1. ThCr2Si2-type As2BaRh2: r2SCAN meta-GGA total magnetic moment per formula unit 0.00 μ_B
2. BaNiN [Cmcm]: r2SCAN+rVV10 total magnetic moment per formula unit 0.00 μ_B
3. ilmenite CoMnO3: r2SCAN+U total magnetic moment per formula unit 0.00 μ_B
4. tetragonal As2CaFe2 [I4/mmm]: r2SCAN meta-GGA total magnetic moment per formula unit 0.00 μ_B
5. rhombohedral Sb16Te3 [R-3m]: r2SCAN+rVV10 total magnetic moment per formula unit 0.00 μ_B
6. NiFeAs4O8 [P-4b2]: r2SCAN+U total magnetic moment per formula unit 0.00 μ_B
7. monoclinic Ca2O6SnV [P2_1/c]: r2SCAN+U total magnetic moment per formula unit 1.0 μ_B
8. orthorhombic CoMn2Pd3Pt2 [Amm2]: r2SCAN meta-GGA (remark: another spin order may be lower) total magnetic moment per formula unit 11.60 μ_B